Al7Cu2La3 [R-3m, no. 166] was studied in r2SCAN (remark: metallic, and in good metals electrons carry most of the heat), where its ratio of bulk to shear moduli (K/G) equals 1.48, its longitudinal elastic wave velocity (vl) equals 5.52 km s⁻¹, its speed of sound (transverse waves) equals 3.29 km s⁻¹, its average sound velocity equals 3.65 km s⁻¹, its Debye temperature (ΘD) equals 400 K and its glass limit of κ_lat equals 0.91 W/m·K.
Within r2SCAN, Au13Si2 [P-1] is found to have a total DOS at the Fermi energy calculated with SOC of 0.34 per eV per atom.
Within HSE06, C9H22ClNO6 [P-1, no. 2] is found to have a computed E_gap of 7.43 eV.
The point defect La_{Hg} in CdHgS2 [Pmn2_1, no. 31] (in the growth environment that most promotes this defect) was studied in r2SCAN+rVV10 with HSE06 band edges, where its charge-state +1 formation energy (EF at the VB maximum) equals 0.11 eV, its charge-state 0 formation energy (EF at the VB maximum) equals 1.34 eV and its charge-state -1 formation energy (EF at the VB maximum) equals 3.22 eV.